Simulation summary

V2CaO5 [Pmmn], Ca 2p core level, reference: calcium, in space group 225 by r2SCAN meta-GGA -> E_B referred to the valence-band maximum (VBM) 346.31 eV, core-level binding energy shift 0.11 eV, initial-state core-level shift -2.39 eV, final-state part of the XPS binding energy shift 2.50 eV
Ta3LaO9 [P21/m], electron carriers by r2SCAN with spin–orbit coupling -> maximum power factor per unit relaxation time (PF/τ) at 300 K 9.3 ×10¹⁰ W/(m K² s), maximum power factor per unit relaxation time (PF/τ) at 600 K 22 ×10¹⁰ W/(m K² s), maximum power factor per unit relaxation time (PF/τ) at 900 K 34 ×10¹⁰ W/(m K² s)
Pd3Ni8As4 [Fm-3m] by r2SCAN meta-GGA -> modulus of elasticity in shear 63 GPa, Young modulus 170 GPa
NbRuNa2O6 [P21/c] by r2SCAN meta-GGA -> V_zz at the Na nucleus 0.64 ×10²¹ V/m², η_Q(Na) 0.76, magnitude of e²qQ/h at the Na site 1.62 MHz, highest NQR transition frequency for Na 0.884 MHz, V_zz at the Ru nucleus 0.39 ×10²¹ V/m², η_Q(Ru) 0.64